Calculated properties

compound & space group & functional & result \\
\hline
RbLi2AcBi2 & C2/m & DFT (PBEsol) & volume of the conventional unit cell (12 atoms) 391.6 Å³; volume per atom 32.63 Å³ \\
monoclinic wolframite NbScO4 & - & r2SCAN meta-GGA & volume of the conventional unit cell 140.2 Å³; number of formula units Z 2; volume per atom 11.68 Å³ \\
NiPt4CrP & P4/mmm & r2SCAN meta-GGA & volume of the conventional unit cell 100.9 Å³; number of formula units Z 1 \\
half-Heusler TiPtGe & F-43m & DFT (PBEsol) & volume of the conventional unit cell (12 atoms) 207.3 Å³; volume per atom 17.28 Å³ \\
VSc15C8 & P3m1 & DFT (PBEsol) & volume of the conventional unit cell (24 atoms) 408.7 Å³; volume per atom 17.03 Å³ \\
Au8Ti & I4/mmm & DFT (PBEsol) & volume of the conventional unit cell 303.9 Å³; number of atoms in the cell 18 \\
CoRu8 & I4/mmm & PET-OMat-S (machine-learned potential) & volume of the conventional unit cell (Z = 2) 250.4 Å³ \\
Na2SeO4 & Fd-3m & r2SCAN meta-GGA & volume of the conventional unit cell (56 atoms) 689.9 Å³ \\